Simulation summary

monoclinic Mo₃Al₂GeSi₃ in C2, No. 5 by DFT (r2SCAN) => interband imaginary permittivity ε″ at 0.5 eV 26, interband imaginary permittivity ε″ at 0.75 eV 11, interband imaginary permittivity ε″ at 1 eV 6.8, interband imaginary permittivity ε″ at 1.25 eV 7.5, interband imaginary permittivity ε″ at 1.5 eV 12, interband imaginary permittivity ε″ at 2 eV 17
HfSnSe2Te2 in P-3m1 by r2SCAN+D3(BJ) (remark: without LO-TO splitting) => top zone-centre optical mode 245 cm⁻¹
monoclinic Ag₃AlGa₂O₆ in C2/m, No. 12, uniaxial strain ε = +1% along [001] by mBJ => theoretical direct band gap 2.041 eV
orthorhombic EuCd₂ in Imma, No. 74 by r2SCAN+U => mean atomic spin moment of europium including its induced spin density 7.45 μ_B
tetragonal La₂Ir₄AuAs₃ in P4̄m2, No. 115 by DFT (r2SCAN) => position of the reflectivity dip 670 nm, R_min at the reflectivity dip 46 %
Sc2Ti4O11 in C2/c by DFT (r2SCAN) => density 4.18 g/cm³, energy relative to competing phases 87 meV per atom, cohesive energy Ec 6.81 eV per atom
orthorhombic CO₂ in C222₁, No. 20 by DFT (LDA) (remark: doubtful) => hole effective mass (harmonic mean over directions) 2.117 m0
Rb3Ac3PuO8 in R-3m by DFT (r2SCAN) => magnetic moment at the Pu site 3.59 μ_B